Task: estimate the HSEsol result for LiBe2AlS4 [Pc].
Answer: enthalpy of formation -1.29 eV/atom

Q: What does r²SCAN+rVV10 give for GeAsP [P21]?
A: The enthalpy of formation is -0.01 eV/atom.